Computed values

Task: estimate the r²SCAN result for the (110) ZnBa surface (Pm-3m, #221) (5.6 Å thick film).
Answer: vacuum work function 2.44 eV

Q: What does r²SCAN give for the (11-24) ZnAgBa surface (P6<sub>3</sub>/mmc, #194)?
A: The vacuum work function is 2.56 eV.

Task: estimate the r2SCAN+SOC result for the (110) AgRh<sub>2</sub>Si surface (P4/mmm, #123) (6.1 Å thick film).
Answer: vacuum work function 4.90 eV

Q: What does r²SCAN give for the (100) L10 NiFe surface (P4/mmm, #123) (terminated by half a plane of Ni, with Fe beneath)?
A: The vacuum work function is 4.26 eV.

Task: estimate the r²SCAN result for the (100) W<sub>7</sub>Ti surface (Im-3m, #229) (TiW<sub>3</sub>-terminated, with 4 W beneath).
Answer: vacuum work function 3.92 eV

Q: What does r2SCAN+rVV10 give for the (100) FeLaCN surface (P4/nmm, #129) (5.4 Å thick film)?
A: The vacuum work function is 2.93 eV.

Q: What does r²SCAN give for the (001) surface of Cu3VSe4 (I-42m)?
A: The vacuum work function is 5.43 eV.

Q: What does r²SCAN give for the (311) C15 Be<sub>2</sub>Cu surface?
A: The vacuum work function is 4.96 eV.

Q: What does r2SCAN+SOC give for the (010) MoHfN<sub>2</sub> surface (Pnma, #62) (6.0 Å thick film)?
A: The vacuum work function is 3.89 eV.

Task: estimate the r²SCAN result for the (210) surface of FeCo2B (Pnma).
Answer: vacuum work function 4.36 eV

Task: estimate the r²SCAN result for the (111) Mn<sub>2</sub>ZnS<sub>4</sub> surface (Fd-3m, #227) (terminated by half a plane of Mn, with Zn beneath).
Answer: vacuum work function 4.47 eV

Q: What does r²SCAN give for the (01-12) SiC surface (R-3m, #166)?
A: The vacuum work function is 4.89 eV.
Measurements on SiC (hexagonal (listed as wurtzite), P63mc) find a work function of 4.4 eV.